compound  symmetry  system  functional  result
ZnFeP2O7  P-1  -  r²SCAN+U  specific heat capacity at constant volume c_V (T = 298 K) 0.615 J/(g K)
(0 0 1)-oriented Y₄ScRh₅ surface  P4/mmm  terminated by half a plane of Rh over Y, Rh, Y, Rh and Sc  r2SCAN  shift of the outer Rh atoms toward the vacuum, relative to the slab midplane -0.48 Å